Cl4 Mn1 Zn1 (#82) by r2SCAN+U+rVV10 (remark: the magnetic order is undecided) → net magnetic moment 0.0 μB per atom
Br2 I1 Rb1 (#140) by r2SCAN+rVV10 → net magnetic moment 0.0 μB per atom
Ge3 Hf5 O16 (#144) by HSE → net magnetic moment 0.0 μB per atom
Cu4 Ge4 Th3 (#71) by r²SCAN → net magnetic moment 0.0 μB per atom